Simulation summary

* beta-GaSe (P63/mmc): LDA unit cell volume 190.4 Å³, number of formula units Z 4
* Pb2BiTaO6 (Amm2): rSCAN unit cell volume (Z = 2) 333.9 Å³
* silver tantalate (R-3c): r2SCAN volume of the unit cell (hexagonal axes) 363.3 Å³, number of atoms in the cell 30
* Hf1 Ir2 Mg1 (Fm-3m): r2SCAN unit cell volume (Z = 4) 255.7 Å³
* Hg1 Mn3 Te4 (R3m): r2SCAN (remark: not the ground state) unit-cell volume (hexagonal axes, 24 atoms) 794.0 Å³, volume per atom 33.08 Å³
* Cd1 Li1 Rh1 Sn1 (F-43m): r2SCAN volume of the unit cell 267.2 Å³, number of atoms in the cell 16, volume per atom 16.70 Å³
* Y2SbS3 (P-3m1): r2SCAN+rVV10 cell volume V 325.1 Å³, number of formula units Z 2
* sodium plumbite (C2/c): r2SCAN unit cell volume 383.0 Å³, number of atoms in the cell 20
* Ag2 Ge1 K2 S4 (Fddd): r2SCAN volume of the conventional unit cell 1798 Å³, number of atoms in the cell 72
* Pd4CuIn (C2/m): r2SCAN unit cell volume (Z = 2) 181.8 Å³, volume per atom 15.15 Å³
* Au2 O4 Sr1 (I41/a): r2SCAN unit-cell volume 393.1 Å³, number of formula units Z 4
* face-centered cubic ruthenium: SevenNet-0 (machine-learned potential) unit cell volume (4 atoms) 55.78 Å³
* Ce2 Cl5 N2 (Cmmm): optB88-vdW (remark: doubtful: the cell isn't fully relaxed) unit cell volume 492.8 Å³, number of formula units Z 2
* Ge2 O1 S1 (P21): r2SCAN+D4 volume of the conventional unit cell (8 atoms) 157.4 Å³, volume per atom 19.68 Å³
* Cu1 Ga2 Pd1 (P4/mmm): MACE-MPA-0 (machine-learned potential) conventional cell volume 57.75 Å³, number of atoms in the cell 4
* S2 Sn1 Sr1 (Amm2): PBEsol cell volume (8 atoms) 191.8 Å³
* Al2 B1 N3 (P63mc): PBE unit cell volume 109.7 Å³, number of atoms in the cell 12
* rhombohedral potassium niobate (R3m): r2SCAN unit cell volume (hexagonal axes) 195.2 Å³, number of atoms in the cell 15, volume per atom 13.01 Å³
* In6As3SbP2 (P31m): GFN1-xTB (tight binding) unit cell volume (12 atoms) 340.0 Å³
* Au1 B1 S2 (I-42d): r2SCAN unit-cell volume 256.2 Å³, number of atoms in the cell 16
* As1 Na1 Rh1 Sc1 (F-43m): r2SCAN+rVV10 volume of the conventional unit cell 255.7 Å³, number of atoms in the cell 16, volume per atom 15.98 Å³
* Li1 Na1 O2 (P-6m2): SevenNet-l3i5 (machine-learned potential) unit cell volume 45.70 Å³, number of formula units Z 1
* Al4 Co2 Fe1 Mn1 (Imm2): r2SCAN volume of the unit cell (Z = 2) 197.6 Å³, volume per atom 12.35 Å³
* Al1 Au1 Nb1 (P63/mmc): r2SCAN conventional cell volume (6 atoms) 100.2 Å³
* As1 La1 Pt1 (P63/mmc): r2SCAN+rVV10 unit cell volume 133.7 Å³, number of formula units Z 2
* Mo1 O6 W1 (P4/n): PBE unit cell volume 227.3 Å³, number of formula units Z 2
* anticotunnite sodium sulfide: PBE unit cell volume (12 atoms) 260.4 Å³
* ScSe (P-6m2): PBEsol conventional cell volume 39.88 Å³, number of atoms in the cell 2
* Au1 Co1 P1 (F-43m): PBEsol cell volume 172.5 Å³, number of atoms in the cell 12
* C2 Co1 Lu2 Ru1 (Pmmm): PBE unit cell volume 89.08 Å³, number of atoms in the cell 6
* gamma-calcium sulfate (P6222): r2SCAN volume of the unit cell (18 atoms) 265.5 Å³
* Ba2 Cu3 O2 Se2 (I4/mmm): MACE-MPA-0 (machine-learned potential) unit cell volume (Z = 2) 340.3 Å³, volume per atom 18.90 Å³